Task: estimate the r²SCAN+D3(BJ) result for an ultrathin sheet of Mo2S2SeTe (No. 12) (3 ML).
Answer: cleavage energy Ecl 0.45 J m-2

Task: estimate the r2SCAN result for BP (R-3m) (at 300 K).
Answer: κph 360 W/mK, lattice thermal conductivity without isotope scattering 400 W/mK, κL at 100 nm grain size 94 W/mK, lattice thermal diffusivity αL 170 mm²/s, CV 2.10 MJ/(m³ K) and heat-capacity-weighted anharmonic linewidth (% of frequency) 0.13
Measurements on BP (cubic, F-43m) find a thermal conductivity of 500 W/(m K) (298 K).

Task: estimate the r2SCAN result for KTaV2O8 (No. 62).
Answer: elastic stiffness constant C11 25.5 GPa, elastic stiffness constant C12 18.2 GPa, elastic stiffness constant C13 8.6 GPa, elastic stiffness constant C22 136 GPa, elastic stiffness constant C23 14.8 GPa and elastic stiffness constant C33 54.5 GPa

Task: estimate the r2SCAN result for AuCr2HS4 (No. 187).
Answer: mean atomic spin moment of chromium including its induced spin density 3 μB

Task: estimate the r²SCAN+rVV10 result for Na3HoI6 (C2).
Answer: number of electrons in occupied 5d states per Ho atom 1.8, number of electrons in occupied 5p states per I atom 5.5 and iodine 5p band centre (filled states only, valence band top at zero) -1.15 eV

Task: estimate the r²SCAN+U result for FeZrF6 (No. 71).
Answer: main component Vzz of the EFG tensor at Fe 20.9 ×10²¹ V/m², EFG asymmetry parameter η at the Fe site 0.05, main component Vzz of the EFG tensor at Zr -1.47 ×10²¹ V/m², EFG asymmetry parameter η at the Zr site 0.03, absolute value of eQV_zz/h at the zirconium nucleus 6.24 MHz and Zr NQR frequency ν_NQR (highest line) 1.87 MHz

Q: What does r2SCAN give for cubic Laves phase YAl2?
A: The heat of formation is -0.59 eV/atom.
In experiments on it, the formation enthalpy is -151 kJ/mol (298 K).

Q: What does r²SCAN+U give for Ba2NpPuO6 (No. 12)?
A: The max. atomic-sphere spin moment ms is 3.57 μB.

Task: estimate the r²SCAN+rVV10 with HSE06 band edges result for a vacancy on the Ca sublattice (V_Ca) in Ca3AsCl3 (No. 221) (remark: further charges may be stable).
Answer: ZPL (e⁻ capture at q = -1) 1.22 eV, relaxation energy for electron capture in charge state -1 0.46 eV, mean energy of the phonons coupled to electron capture by a center of charge -1 32 meV, lower bound on the Huang–Rhys factor S for electron capture in charge state -1 14.1, classical ΔEb for nonradiative electron capture at charge -1 0.32 eV and luminescence peak if a centre of charge -1 captures an electron radiatively 0.77 eV

Q: What does r²SCAN+rVV10 give for Cs3Y2USe6 (C2/m)?
A: The effective electron mass in the b direction is 0.46 m₀, the electron effective mass at 8° from the normal to the bc plane is 0.47 m₀ and the me* at 8° from c is 0.59 m₀.

Task: estimate the GFN1-xTB (tight binding) result for zinc-blende Si0.5Ge0.5 (No. 216) (strained +3.6% in shear between [001] and [110]).
Answer: lowest q = 0 optical phonon frequency ν_opt (minus sign if imaginary) 323.1 cm^-1

Task: estimate the HSE06 result for interstitial Zr in monoclinic ZrO2 (P21/c) (remark: further charges may be stable).
Answer: zero-phonon energy for hole capture at a centre of charge +3 2.92 eV, Franck-Condon shift dFC for capture of a hole by a center of charge +3 0.79 eV, emission peak energy for radiative hole capture in charge state +3 2.12 eV and luminescence band width at 300 K for capture of a hole by the defect with charge +3 0.60 eV